Calculated properties

r²SCAN+U+rVV10 run on trigonal RbCdCrBr6 (P312, No. 149) finished: convex hull distance ΔE_hull = 52 meV/atom, ρ = 3.99 g/cm³
r²SCAN+U run on monoclinic Mn2WO5 (C2/c, No. 15) finished: convex hull distance ΔE_hull = 50 meV/atom, ρ = 6.54 g/cm³
r²SCAN+rVV10 run on tetragonal Au2InAlTe4 (I-4, No. 82) finished: convex hull distance ΔE_hull = 46 meV/atom, crystal binding energy relative to isolated atoms = 3.27 eV/atom, ρ = 6.98 g/cm³, ΔH_f (incl. SOC) = -0.256 eV/atom
r²SCAN+rVV10 run on rhombohedral TlSmS2 (R-3m, No. 166) (remark: 4f levels left out) finished: convex hull distance ΔE_hull = 0.0 meV/atom, ρ = 6.48 g/cm³, ΔH_f (incl. SOC) = -1.671 eV/atom
r2SCAN run on cubic TmHO (F-43m, No. 216) (remark: 4f levels left out) finished: convex hull distance ΔE_hull = 0.0 meV/atom, ρ = 8.98 g/cm³
r2SCAN run on KCr5S8 (C2/m) finished: convex hull distance ΔE_hull = 0.0 meV/atom, crystal binding energy relative to isolated atoms = 4.14 eV/atom, ρ = 3.55 g/cm³
r²SCAN+rVV10 run on cubic Tl2SnCl6 (Fm-3m, No. 225) finished: convex hull distance ΔE_hull = 0.0 meV/atom, crystal binding energy relative to isolated atoms = 3.09 eV/atom, ρ = 5.11 g/cm³, ΔH_f (incl. SOC) = -1.264 eV/atom
r²SCAN+rVV10 run on orthorhombic Sr2ZnAsP (Cmc21, No. 36) finished: convex hull distance ΔE_hull = 0.0 meV/atom, crystal binding energy relative to isolated atoms = 3.57 eV/atom, ρ = 4.45 g/cm³
r2SCAN run on monoclinic K2ZnCr2O8·2H2O (C2/c, No. 15) finished: convex hull distance ΔE_hull = 0.0 meV/atom, crystal binding energy relative to isolated atoms = 4.22 eV/atom, ρ = 2.96 g/cm³
r2SCAN run on trigonal K2Ca2Ge2O7 (P-31m, No. 162) finished: convex hull distance ΔE_hull = 2 meV/atom, crystal binding energy relative to isolated atoms = 4.98 eV/atom, ρ = 3.66 g/cm³
r²SCAN+rVV10 run on C4H7GaO8 (Ibam) finished: convex hull distance ΔE_hull = 104 meV/atom, crystal binding energy relative to isolated atoms = 4.70 eV/atom, ρ = 2.28 g/cm³
r²SCAN+rVV10 run on monoclinic Tl2SiS3 (C2/m, No. 12) finished: convex hull distance ΔE_hull = 5 meV/atom, crystal binding energy relative to isolated atoms = 3.81 eV/atom, ρ = 5.67 g/cm³, ΔH_f (incl. SOC) = -0.635 eV/atom; vs observed: Tl2SiS3 (triclinic, P-1): density = 5.62 g/cm³ (experimental density)
r²SCAN+U run on monoclinic Li3CoMnO6 (C2, No. 5) finished: convex hull distance ΔE_hull = 136 meV/atom, ρ = 3.88 g/cm³
r²SCAN+rVV10 run on monoclinic AgB2PO6 (C2/c, No. 15) finished: convex hull distance ΔE_hull = 105 meV/atom, crystal binding energy relative to isolated atoms = 5.75 eV/atom, ρ = 3.83 g/cm³
r2SCAN run on monoclinic LiPbAuS2 (P2/c, No. 13) finished: convex hull distance ΔE_hull = 54 meV/atom, crystal binding energy relative to isolated atoms = 3.45 eV/atom, ρ = 7.01 g/cm³, ΔH_f (incl. SOC) = -0.653 eV/atom
r²SCAN+U run on tetragonal Ca3Cr2O7 (I4/mmm, No. 139) finished: convex hull distance ΔE_hull = 56 meV/atom, ρ = 4.13 g/cm³